{"formula": "ordered PdIn0.25Al0.75", "sg": "R-3m", "xc": "r2SCAN", "reflectivity (450 nm) [%]": 34, "reflectivity (550 nm) [%]": 29, "reflectivity (633 nm) [%]": 84, "reflectivity (650 nm) [%]": 87}
{"formula": "Ba3Mg4Sn4", "sg": "Immm", "xc": "r2SCAN", "reflectivity (450 nm) [%]": 60, "reflectivity (550 nm) [%]": 58, "reflectivity (633 nm) [%]": 53, "reflectivity (650 nm) [%]": 52}